With r2SCAN+rVV10, we obtain for Al₂Si₄O₁₀(O₂) (#2) an average volume of aluminum atoms by Bader partitioning of 3.1 Å^3, an average volume of silicon atoms by Bader partitioning of 2.7 Å^3 and an average volume of oxygen atoms by Bader partitioning of 16.1 Å^3.

With r²SCAN, we obtain for Na₂Ti₃O₇ (#11) (temperature: 300 K) a thermal-conductivity-weighted median phonon group velocity of 2.8 km/s.

With r2SCAN+SOC, we obtain for VO2 (I4/m) a total spin magnetisation (μ₀M_spin) of 0.32 T.

Calculations on amorphous Zr₅₁Si₂₉N₂₀ (at.%) with r²SCAN (remark: a learned potential made the glass; this method failed its lab check) yield a sum of electronic and vibrational thermal conductivities at 300 K of 3.45 W m-1 K-1, a thermal conductivity (electronic, 300 K) of 2.91 W m-1 K-1 and a lattice thermal conductivity at 300 K of 0.53 W m-1 K-1.